First-principles data

formula & space group & functional & result \\
\hline
hexagonal Li$_{2}$TaVS$_{4}$ & P$\bar{6}$m2, #187 & r²SCAN & 5d orbital population per Ta atom (occupied states) 4.0; 3d orbital population per V atom (occupied states) 3.8; occupied V 3d band center relative to the Fermi level -2.70 eV; 3p orbital population per S atom (occupied states) 4.7; occupied S 3p band center relative to the Fermi level -4.44 eV \\
orthorhombic Ba$_{2}$ZnSe$_{3}$ & Pnma, #62 & r2SCAN+rVV10 & 5p orbital population per Ba atom (occupied states) 6.0; centroid of the occupied Ba 5p PDOS (E$_{VBM}$ = 0) -12.22 eV; 3d orbital population per Zn atom (occupied states) 10; centroid of the occupied Zn 3d PDOS (E$_{VBM}$ = 0) -6.31 eV; 4p orbital population per Se atom (occupied states) 5.4; centroid of the occupied Se 4p PDOS (E$_{VBM}$ = 0) -1.47 eV \\
rhombohedral MnV$_{2}$Se$_{4}$S$_{2}$ & R3m, #160 & r2SCAN+rVV10 & 3d orbital population per Mn atom (occupied states) 5.3; occupied Mn 3d band center relative to the Fermi level -3.65 eV; 3d orbital population per V atom (occupied states) 3.8; occupied V 3d band center relative to the Fermi level -2.48 eV; 4p orbital population per Se atom (occupied states) 4.4; occupied Se 4p band center relative to the Fermi level -3.34 eV \\
C16H16N4O & P-1 & r2SCAN+rVV10 & 2p orbital population per N atom (occupied states) 3.2; centroid of the occupied N 2p PDOS (E$_{VBM}$ = 0) -5.87 eV \\
orthorhombic Na$_{2}$MnTe$_{2}$ & Ibam, #72 & r2SCAN+rVV10 & 3d orbital population per Mn atom (occupied states) 5.5; centroid of the occupied Mn 3d PDOS (E$_{VBM}$ = 0) -2.64 eV; 5s orbital population per Te atom (occupied states) 1.8; centroid of the occupied Te 5s PDOS (E$_{VBM}$ = 0) -10.24 eV; 5p orbital population per Te atom (occupied states) 5.1; centroid of the occupied Te 5p PDOS (E$_{VBM}$ = 0) -1.69 eV \\
orthorhombic Sc$_{5}$Ge$_{2}$Sb$_{2}$ & Cmce, #64 & r²SCAN & 3d orbital population per Sc atom (occupied states) 1.9; occupied Sc 3d band center relative to the Fermi level -2.15 eV; 4s orbital population per Ge atom (occupied states) 1.4; occupied Ge 4s band center relative to the Fermi level -8.86 eV; 4p orbital population per Ge atom (occupied states) 3.3; occupied Ge 4p band center relative to the Fermi level -2.73 eV \\
K3Y3PuSe8 & R-3m & r2SCAN+rVV10 & 3p orbital population per K atom (occupied states) 6.0; centroid of the occupied K 3p PDOS (E$_{VBM}$ = 0) -13.32 eV; 4d orbital population per Y atom (occupied states) 1.7; 6d orbital population per Pu atom (occupied states) 2.4; 5f orbital population per Pu atom (occupied states) 5.1; centroid of the occupied Pu 5f PDOS (E$_{VBM}$ = 0) -1.37 eV \\
orthorhombic GdYAg$_{2}$Se$_{4}$ & Cmm2, #35 & r²SCAN & 4d orbital population per Ag atom (occupied states) 9.8; centroid of the occupied Ag 4d PDOS (E$_{VBM}$ = 0) -3.71 eV; 5d orbital population per Gd atom (occupied states) 1.8; 4f orbital population per Gd atom (occupied states) 7.1; centroid of the occupied Gd 4f PDOS (E$_{VBM}$ = 0) -5.24 eV; 4d orbital population per Y atom (occupied states) 1.8 \\
hexagonal SrMgSn & P6$_{3}$mc, #186 & r²SCAN & 5s orbital population per Sn atom (occupied states) 1.7; occupied Sn 5s band center relative to the Fermi level -7.44 eV; 5p orbital population per Sn atom (occupied states) 4.4; occupied Sn 5p band center relative to the Fermi level -1.93 eV \\
orthorhombic La$_{3}$Ir$_{3}$Si$_{7}$ & Amm2, #38 & r²SCAN & 3p orbital population per Si atom (occupied states) 2.7; occupied Si 3p band center relative to the Fermi level -3.72 eV \\
monoclinic Ba$_{4}$SbTe$_{2}$I & P2/m, #10 & r2SCAN+rVV10 & 5p orbital population per Ba atom (occupied states) 6.0; centroid of the occupied Ba 5p PDOS (E$_{VBM}$ = 0) -13.75 eV; 5s orbital population per Sb atom (occupied states) 1.8; centroid of the occupied Sb 5s PDOS (E$_{VBM}$ = 0) -7.54 eV; 5p orbital population per Sb atom (occupied states) 5.0; centroid of the occupied Sb 5p PDOS (E$_{VBM}$ = 0) -0.67 eV \\
rhombohedral LiIrF$_{6}$ & R$\bar{3}$, #148 & r²SCAN & 5d orbital population per Ir atom (occupied states) 6.0; centroid of the occupied Ir 5d PDOS (E$_{VBM}$ = 0) -4.84 eV; 2p orbital population per F atom (occupied states) 5.5; centroid of the occupied F 2p PDOS (E$_{VBM}$ = 0) -4.35 eV \\
tetragonal Rh$_{2}$AgSn$_{2}$ & P4/mbm, #127 & r²SCAN & 5p orbital population per Sn atom (occupied states) 2.7; occupied Sn 5p band center relative to the Fermi level -4.11 eV \\
orthorhombic Cs$_{2}$PtICl$_{3}$ & Amm2, #38 & r2SCAN+rVV10 & 5p orbital population per Cs atom (occupied states) 6.0; centroid of the occupied Cs 5p PDOS (E$_{VBM}$ = 0) -7.35 eV; 5d orbital population per Pt atom (occupied states) 8.7; centroid of the occupied Pt 5d PDOS (E$_{VBM}$ = 0) -1.64 eV; 5p orbital population per I atom (occupied states) 5.4; centroid of the occupied I 5p PDOS (E$_{VBM}$ = 0) -1.56 eV \\
Ho(NO3)3 & P21/c & r2SCAN+rVV10 & 5d orbital population per Ho atom (occupied states) 1.2; centroid of the occupied Ho 5d PDOS (E$_{VBM}$ = 0) -4.28 eV; 2p orbital population per N atom (occupied states) 1.8; centroid of the occupied N 2p PDOS (E$_{VBM}$ = 0) -7.57 eV; 2p orbital population per O atom (occupied states) 4.4; centroid of the occupied O 2p PDOS (E$_{VBM}$ = 0) -3.02 eV \\
orthorhombic ZrPdZn$_{2}$ & Pmmn, #59 & r²SCAN & 4d orbital population per Zr atom (occupied states) 3.7; occupied Zr 4d band center relative to the Fermi level -2.54 eV; 4d orbital population per Pd atom (occupied states) 9.3; occupied Pd 4d band center relative to the Fermi level -3.72 eV; 3d orbital population per Zn atom (occupied states) 9.9; occupied Zn 3d band center relative to the Fermi level -7.81 eV \\
tetragonal CsBr$_{2}$ & I4/mmm, #139 & r2SCAN+rVV10 & 5p orbital population per Cs atom (occupied states) 6.0; centroid of the occupied Cs 5p PDOS (E$_{VBM}$ = 0) -6.77 eV; 4p orbital population per Br atom (occupied states) 5.4; centroid of the occupied Br 4p PDOS (E$_{VBM}$ = 0) -1.37 eV \\
monoclinic osmium diselenide & C2/m, #12 & r2SCAN+rVV10 & 5d orbital population per Os atom (occupied states) 6.7; centroid of the occupied Os 5d PDOS (E$_{VBM}$ = 0) -3.09 eV; 4p orbital population per Se atom (occupied states) 4.2; centroid of the occupied Se 4p PDOS (E$_{VBM}$ = 0) -3.92 eV \\
orthorhombic GdIn & Pmmm, #47 & r²SCAN & 5d orbital population per Gd atom (occupied states) 2.2; occupied Gd 5d band center relative to the Fermi level -1.77 eV; 4f orbital population per Gd atom (occupied states) 7.0; occupied Gd 4f band center relative to the Fermi level -5.54 eV; 5s orbital population per In atom (occupied states) 1.1; occupied In 5s band center relative to the Fermi level -5.53 eV \\
orthorhombic Ca$_{2}$Au$_{3}$In$_{4}$Ge$_{2}$ & Cmmm, #65 & r²SCAN & 4s orbital population per Ge atom (occupied states) 1.5; occupied Ge 4s band center relative to the Fermi level -8.70 eV; 4p orbital population per Ge atom (occupied states) 3.3; occupied Ge 4p band center relative to the Fermi level -3.00 eV \\
C16H16Se2 & P21/c & r2SCAN+rVV10 & 2p orbital population per C atom (occupied states) 3.1; 1s orbital population per H atom (occupied states) 0.7; centroid of the occupied H 1s PDOS (E$_{VBM}$ = 0) -5.83 eV; 4p orbital population per Se atom (occupied states) 4.1; centroid of the occupied Se 4p PDOS (E$_{VBM}$ = 0) -2.02 eV \\
cubic Fe$_{10}$AlB$_{3}$ & Fm$\bar{3}$m, #225 & r²SCAN & 3d orbital population per Fe atom (occupied states) 6.7; occupied Fe 3d band center relative to the Fermi level -2.82 eV; 3p orbital population per Al atom (occupied states) 2.7; occupied Al 3p band center relative to the Fermi level -3.73 eV; 2p orbital population per B atom (occupied states) 2.9; occupied B 2p band center relative to the Fermi level -4.38 eV \\
LaFe4Zn8 & I4/mmm & r²SCAN & 3d orbital population per Zn atom (occupied states) 10; occupied Zn 3d band center relative to the Fermi level -7.43 eV \\
rhombohedral K$_{4}$MgU$_{3}$N$_{8}$ & R$\bar{3}$m, #166 & r²SCAN & 3p orbital population per K atom (occupied states) 6.0; centroid of the occupied K 3p PDOS (E$_{VBM}$ = 0) -13.96 eV; 6d orbital population per U atom (occupied states) 2.1; centroid of the occupied U 6d PDOS (E$_{VBM}$ = 0) -2.64 eV; 5f orbital population per U atom (occupied states) 2.6; centroid of the occupied U 5f PDOS (E$_{VBM}$ = 0) -1.24 eV \\